Calculated properties

| Crystal | Symmetry | Method | Remark | Result |
|---|---|---|---|---|
| tetragonal CuNiRu₂ | P4mm, no. 99 | SCAN | - | volume of the unit cell (Z = 1) 48.45 Å³ |
| tetragonal CGaScZr₂ | P4/mmm, no. 123 | r2SCAN | - | volume of the unit cell 89.95 Å³; number of formula units Z 1; volume per atom 17.99 Å³ |
| monoclinic F₇H₅K₂ | P2₁/c, no. 14 | r2SCAN | - | volume of the unit cell 663.0 Å³; number of formula units Z 4 |
| Zr2Sn2SbTe | P4/nmm | r2SCAN | - | volume of the unit cell 291.0 Å³; number of formula units Z 2 |
| tetragonal Ag₂BInS₄ | I-4, no. 82 | r2SCAN | - | volume of the unit cell (16 atoms) 323.5 Å³ |
| monoclinic Cl₃Hg₃N | Pm, no. 6 | PBEsol | - | volume of the unit cell (Z = 1) 170.7 Å³ |
| tetragonal Al₄Ba₂Ga₃Ge | P-4m2, no. 115 | r2SCAN | - | volume of the unit cell (Z = 1) 227.6 Å³; volume per atom 22.76 Å³ |
| orthorhombic FeNi₆Sb | Cmmm, no. 65 | vdW-DF2 | - | volume of the unit cell (Z = 2) 209.7 Å³ |
| tetragonal O₂W | P4₂/mnm, no. 136 | r2SCAN+U | - | volume of the unit cell 70.08 Å³; number of atoms in the cell 6 |
| orthorhombic AsB₄BiSb₂ | Amm2, no. 38 | PET-OMat-S (machine-learned potential) | - | volume of the unit cell 286.7 Å³; number of formula units Z 2 |
| hexagonal In₇P | P-6m2, no. 187 | PET-MAD-S 1.6 (machine-learned potential) | doubtful: it relaxed to a cell whose proportions differ from the given one's by over 8% | volume of the unit cell 200.5 Å³; number of formula units Z 1 |
| cubic CdS | F-43m, no. 216 | PBEsol | - | volume of the unit cell 198.4 Å³; number of atoms in the cell 8 |
| P3-type CoNaO₂ | - | PBEsol | - | volume of the unit cell (hexagonal axes, Z = 3) 112.9 Å³; volume per atom 9.405 Å³ |
| CsIr4Ga2Al2 | P4/nmm | r2SCAN+rVV10 | - | volume of the unit cell (18 atoms) 323.5 Å³ |
| cubic InSbSn | F-43m, no. 216 | PET-OMAD-S (machine-learned potential) | - | volume of the unit cell (12 atoms) 359.3 Å³ |
| cubic NZn₄ | Pm-3m, no. 221 | PBEsol | - | volume of the unit cell 68.76 Å³; number of atoms in the cell 5; volume per atom 13.75 Å³ |